When cubic VOsSb (F-43m, #216) is calculated with r²SCAN, the unit cell volume (Z = 4) is 220.8 Å³.
We ran GGA-PBEsol on orthorhombic TlGaSeTe (Fmmm, #69) and found that its unit cell volume (32 atoms) is 880.1 Å³.
When trigonal CoAl₂Se₄ (P-3m1, #164) is calculated with r2SCAN+rVV10, the unit cell volume (7 atoms) is 159.4 Å³.
When rhombohedral LaSbAl₂O₆ (R32, #155) is calculated with SevenNet-0+D3(BJ) (machine-learned potential), the unit cell volume (hexagonal axes, 30 atoms) is 320.9 Å³.
When Au2CdInSn (P-6m2) is calculated with GGA-PBEsol, the unit cell volume is 225.1 Å³, the number of atoms in the cell is 10 and the volume per atom is 22.51 Å³.
We ran GGA-PBEsol on rhombohedral NaZr₂AsTe₂ (R-3m, #166) and found that its unit cell volume (hexagonal axes, 18 atoms) is 440.5 Å³ and its volume per atom is 24.47 Å³.
We ran r2SCAN+rVV10 on trigonal KDyMgCl₆ (P-31c, #163) and found that its unit cell volume (18 atoms) is 510.3 Å³ and its volume per atom is 28.35 Å³.
We ran r2SCAN+U on tetragonal K₂FeF₆ (I4/mmm, #139) and found that its unit cell volume (18 atoms) is 270.7 Å³ and its volume per atom is 15.04 Å³.
We ran r²SCAN on tetragonal V₆MnGe (P4/mmm, #123) and found that its unit cell volume is 104.6 Å³, its number of atoms in the cell is 8 and its volume per atom is 13.08 Å³.
When LaCo2Ga8 (Pbam) is calculated with r²SCAN, the unit cell volume is 712.4 Å³ and the number of atoms in the cell is 44.
When rhombohedral Pt₆In₈Si (R-3, #148) is calculated with r²SCAN, the unit cell volume (hexagonal axes) is 877.9 Å³ and the number of formula units Z is 3.
We ran r²SCAN on cubic Sc₂RhZn (Fm-3m, #225) and found that its unit cell volume (16 atoms) is 279.2 Å³.
When orthorhombic ScHfIr₂ (Cmmm, #65) is calculated with r²SCAN, the unit cell volume is 136.5 Å³ and the number of atoms in the cell is 8.
We ran MACE-MPA-0+D3(BJ) (machine-learned potential) on tetragonal Zr₂SnTiO₈ (I-42m, #121) and found that its unit cell volume is 268.9 Å³ and its number of atoms in the cell is 24.
We ran r²SCAN on orthorhombic K₂AgP (Cmcm, #63) and found that its unit cell volume is 449.3 Å³ and its number of formula units Z is 4.
When orthorhombic TaNbCS (Imm2, #44) is calculated with PET-OMAD-S (machine-learned potential), the unit cell volume is 104.9 Å³ and the number of atoms in the cell is 8.
When rutile ruthenium dioxide is calculated with GGA-PBE, the unit cell volume (Z = 2) is 63.87 Å³.
When orthorhombic Rb₂FeTiO₄ (Fddd, #70) is calculated with r2SCAN+U, the unit cell volume is 1281 Å³, the number of formula units Z is 8 and the volume per atom is 20.02 Å³.
When rhombohedral Mg₃IrO₆ (R-3, #148) is calculated with GGA-PBEsol, the unit cell volume (hexagonal axes, 60 atoms) is 647.6 Å³.
When tetragonal PrRuGe (P4/nmm, #129) is calculated with r²SCAN, the unit cell volume (Z = 2) is 129.4 Å³.
When tetragonal GePbCSn (P-4m2, #115) is calculated with PBE+D3(BJ), the unit cell volume is 190.7 Å³ and the number of formula units Z is 2.
We ran r²SCAN on monoclinic Na₂ScTiS₄ (P2/m, #10) and found that its unit cell volume (Z = 1) is 153.8 Å³.
When double hexagonal close-packed iron is calculated with PET-OMat-S (machine-learned potential), the unit cell volume is 41.55 Å³ and the number of atoms in the cell is 4.
We ran r²SCAN on In (I4/mmm) and found that its unit cell volume (2 atoms) is 52.60 Å³.
When orthorhombic ordered In₀.₄Sc₀.₆N (Immm, #71) is calculated with PET-OMAD-S (machine-learned potential), the unit cell volume is 234.3 Å³, the number of atoms in the cell is 20 and the volume per atom is 11.71 Å³.
We ran r²SCAN on tetragonal BaZnPF (P4/nmm, #129) and found that its unit cell volume is 162.9 Å³ and its number of formula units Z is 2.
When tetragonal CsKS (P4/nmm, #129) is calculated with PET-OMAD-S (machine-learned potential), the unit cell volume is 207.5 Å³ and the number of formula units Z is 2.
When orthorhombic Ti₂Nb₅Ga₃Al₂₀ (Cmmm, #65) is calculated with r²SCAN, the unit cell volume is 942.6 Å³ and the number of formula units Z is 2.
We ran r²SCAN on MgPb2H (P-3m1) and found that its unit cell volume is 171.5 Å³ and its number of atoms in the cell is 8.
When tetragonal TiIn (P4/mmm, #123) is calculated with HSE, the unit cell volume is 37.71 Å³, the number of formula units Z is 1 and the volume per atom is 18.86 Å³.
We ran MACE-MPA-0 (machine-learned potential) on hexagonal KTlGe (P-6m2, #187) and found that its unit cell volume (Z = 1) is 104.6 Å³.
When cubic HfCo₂ (Fd-3m, #227) is calculated with MACE-MPA-0 (machine-learned potential), the unit cell volume is 325.9 Å³ and the number of formula units Z is 8.